DFT results

monolayer InSe on TaS2 / r2SCAN+rVV10 / unrelaxed work of separation: 0.250 J/m² / spacing: 3.32 Å / work function of the contact: 6.139 eV / change of vacuum level on adding the sheet: -0.301 eV
wurtzite GaSb, Te_Sb center / r2SCAN+rVV10 with HSE06 band edges / transition level above valence band (+1/0): 0.73 eV / transition level below conduction band (+1/0): 0.01 eV
Hf4C3 (hafnium carbide) [C2/m, No. 12], wavelength: 3000, thickness: 10 / r2SCAN, for the best-conducting or the mean polarisation (remark: above a zero of ε1 at 1.08 eV that is too damped to count) / energy of the lowest plasmon for the best-conducting or the mean polarisation: 17.18 eV
ZnBe2Te3 (zinc beryllium telluride) [I-4m2, No. 119] / DFT (r2SCAN) / volume: 24.6 Å³ per atom
AmAgZnP2 (americium silver zinc phosphide) [P3m1, No. 156] / DFT (r2SCAN) / electrons per atom (filled shells, Am 6d): 2.2 / electrons per atom (filled shells, Am 5f): 6.6 / band centre from the Fermi level (filled shells, Am 5f): -0.62 eV / electrons per atom (filled shells, Ag 4d): 9.8 / band centre from the Fermi level (filled shells, Ag 4d): -4.91 eV / electrons per atom (filled shells, Zn 3d): 10
In2Se3-tet on GeS / r2SCAN+rVV10 / binding energy: 14.9 meV/Å² / spacing: 3.36 Å / interface dipole: -0.0613 eV
Ba-Ni-Au compound Ba2Ni2Au [Immm, No. 71] / DFT (r2SCAN) / unscreened plasma energy of free electrons: 3.03 eV / least unscreened plasma energy over polarisations: 1.74 eV / lowest plasmon: 8.64 eV / sunlight absorbed by an opaque piece: 47 % / daylight through a 10 nm film: 29 % / width of hyperbolic range: 0.00 eV
Sc-Co compound ScCo8 [I4/mmm, No. 139] / DFT (r2SCAN) / electrons per atom (filled shells, Sc 3d): 2.1 / band centre from the Fermi level (filled shells, Sc 3d): -2.65 eV / electrons per atom (filled shells, Co 3d): 7.8 / band centre from the Fermi level (filled shells, Co 3d): -2.78 eV
BaAs2O6 [P63/mcm, No. 193] / DFT (r2SCAN) / field gradient Vzz (Ba): -21.0 ×10²¹ V/m² / field gradient's asymmetry (Ba): 0.00 / quadrupole coupling size (Ba): 120 MHz / highest NQR line (Ba): 60.0 MHz / field gradient Vzz (As): 0.78 ×10²¹ V/m² / field gradient's asymmetry (As): 0.00
Y(HCO2)3 [R3m, No. 160] / DFT (r2SCAN) / highest phonon frequency: 3069 cm-1 / mean phonon frequency: 842 cm-1 / Debye temperature of the mean phonon frequency: 1616 K / widest phonon gap: 1364 cm-1 / zero point energy: 156.7 meV/atom / isochoric specific heat at 298 K: 0.772 J/(g K)
Dy2O2S [P-3m1], electrons / r2SCAN+SOC / Seebeck coefficient at 600 K (doping 1e+18 per cm³): -590 μV/K / Seebeck coefficient at 600 K (doping 1e+19 per cm³): -393 μV/K / Seebeck coefficient at 600 K (doping 1e+20 per cm³): -204 μV/K / Seebeck coefficient at 600 K (doping 1e+21 per cm³): -74 μV/K
BaSn3O4 (barium tin oxide) [P-62c, No. 190], N_i center / r2SCAN, against HSE06's band edges / defect's donor level, below the conduction-band bottom: 1.97 eV / defect's acceptor level, above the valence-band top: 0.96 eV / defect's deepest level, from the nearer band edge: 0.96 eV
MnCd3S2Se2 [R-3m, No. 166] / DFT (r2SCAN) (remark: doubtful) / density of states within about 0.2 eV of the Fermi level: 0.091 states/eV per atom
NaCu2AmF8 (sodium copper americium fluoride) [I422, No. 97] / r2SCAN+U / electrons per atom (filled shells, Cu 3d): 9.1 / band centre from the valence band top (filled shells, Cu 3d): -4.75 eV / electrons per atom (filled shells, Am 6d): 0.9 / band centre from the valence band top (filled shells, Am 6d): -5.58 eV / electrons per atom (filled shells, Am 5f): 6.1 / band centre from the valence band top (filled shells, Am 5f): -0.38 eV
Zr-Pd-Ga compound Zr6Pd7Ga16 [Fm-3m, No. 225], (331) slab / DFT (r2SCAN) / surface energy: 1.32 J/m²
CuNiO2 (copper nickel oxide) [R-3m, No. 166] / MS0 / calculated band gap: 0.00 eV; vs lab value: CuNiO2 (phase not stated): band gap 2.4 eV (sol-gel film, grain size 115 nm)
Ce4CO3 [R-3m, No. 166] / DFT (r2SCAN) / electrons per atom (filled shells, Ce 5d): 1.8 / band centre from the Fermi level (filled shells, Ce 5d): -3.02 eV / electrons per atom (filled shells, Ce 4f): 1.1 / band centre from the Fermi level (filled shells, Ce 4f): -0.71 eV / electrons per atom (filled shells, C 2p): 3.0 / band centre from the Fermi level (filled shells, C 2p): -1.64 eV
La-Ir-Co-Al compound LaIr2CoAl4 [R-3m, No. 166], neutral V_Al center (13-fold site), 32-site supercell / DFT (r2SCAN) / mean outward shift of the defect site's first shell of neighbours: -0.020 Å / largest shift of a host atom: 0.061 Å
RhPtGe2 (rhodium platinum germanide) [P21/m, No. 11] / DFT (r2SCAN) / resistivity times mean free path along worst axis: 54.4 ×10⁻¹⁶ Ω m²
Y4PSe2S [P2/m] / DFT (r2SCAN) / calculated band gap: 0.00 eV
Ta-W-Mo compound Ta2WMo [P4/mmm, No. 123], (110) slab, 9.1 Å thick film / DFT (LDA) / density of states within about 0.2 eV of the Fermi level: 0.871 states/eV per atom
zeolite Li-A(BW) (LiAlSiO4·H2O) / DFT (r2SCAN) / rms displacement at 298 K (Li, a): 0.130 Å / rms displacement at 298 K (Li, b): 0.113 Å / rms displacement at 298 K (Li, c): 0.102 Å / rms displacement at 298 K (Al, a): 0.074 Å / rms displacement at 298 K (Al, b): 0.076 Å / rms displacement at 298 K (Al, c): 0.073 Å
Bi2P4O13 [C2/c, No. 15], N_O center, Wyck. 4e, frac. coords [0, 0.27, 0.25] / r2SCAN with HSE06 band edges / transition level above valence band (+1/0): 0.80 eV / transition level below conduction band (+1/0): 5.54 eV / transition level above valence band (0/-1): 1.95 eV / transition level below conduction band (0/-1): 4.38 eV
La-Sc-Al compound La2ScAl [P21/m, No. 11] / DFT (r2SCAN) / electrons per atom (filled shells, Al 3p): 2.3 / band centre from the Fermi level (filled shells, Al 3p): -1.48 eV